First-principles data

BiInS3 (P21/m) / r²SCAN+rVV10 / percent a-axis strain at 1% volumetric strain 0.38 / relative change in lattice constant b (%) for a volume expansion of 1% 0.18 / % change in c per 1% change in cell volume 0.41
rhombohedral La2NiMnO6 (No. 148) / r²SCAN+U / percent a-axis strain at 1% volumetric strain 0.33 / % change in c per 1% change in cell volume 0.34
HfP2 (Pnma) / DFT-r2SCAN / percent a-axis strain at 1% volumetric strain 0.36 / relative change in lattice constant b (%) for a volume expansion of 1% 0.36 / % change in c per 1% change in cell volume 0.28
Ca(N3)2 (No. 70) / DFT-r2SCAN / percent a-axis strain at 1% volumetric strain 0.20 / relative change in lattice constant b (%) for a volume expansion of 1% 0.19 / % change in c per 1% change in cell volume 0.60
Sr3Fe2O7 (I4/mmm) / r²SCAN+U / percent a-axis strain at 1% volumetric strain 0.34 / % change in c per 1% change in cell volume 0.32
ErTc2 (P63/mmc) / DFT-r2SCAN (remark: In frozen waves, with the same functional and other k-points, the mode nearest to the one at 44 cm⁻¹ lies at 57, so that frequency is doubtful) / percent a-axis strain at 1% volumetric strain 0.33 / % change in c per 1% change in cell volume 0.35
LaCrAsO (No. 129) / DFT-r2SCAN / percent a-axis strain at 1% volumetric strain 0.25 / % change in c per 1% change in cell volume 0.49
Ca(SCN)2 (No. 15) / DFT-r2SCAN / percent a-axis strain at 1% volumetric strain 0.58 / relative change in lattice constant b (%) for a volume expansion of 1% 0.18 / % change in c per 1% change in cell volume 0.24